Calculated properties

compound  space group  method  permittivity at 633 nm (ε1)  permittivity at 633 nm (ε2)
MgTiIrIn  P4mm  r2SCAN meta-GGA  3.2  22